Computed values

Compound & Symmetry & System & Theory & Result \\
\hline
MgCu2HfTe4 & I-42m & -3% biaxial strain in the (001) plane, other dimensions held & DFT-PBEsol & lowest zone-center optical phonon frequency (negative if imaginary) 21.76 1/cm \\
Nd$_4$MnOSe$_6$ & P6$_3$mc, No. 186 & - & DFT (r2SCAN) & MFA critical temperature neglecting the 4f magnetic moments 111 K; θ$_{CW}$ without 4f moments -124 K; width of the magnon spectrum 11 meV; maximum magnon velocity 5.7 km/s \\